Simulation summary

Calculations on tetragonal ordered Mg₀.₂Hg₀.₄Zn₀.₄S (I-4m2) with hybrid DFT (HSE06) yield a unit cell volume (20 atoms) of 455.8 Å³. With DFT (r2SCAN), we obtain for Sr2MgAlN3 (Pc) a unit cell volume (14 atoms) of 267.0 Å³ and a volume per atom of 19.07 Å³. With rSCAN, we obtain for Nb2TiMo (Fm-3m) a unit cell volume (16 atoms) of 270.0 Å³ and a volume per atom of 16.88 Å³. With PET-OMAD-S (machine-learned potential), we obtain for lautite (CuAsS) a unit cell volume (12 atoms) of 226.9 Å³.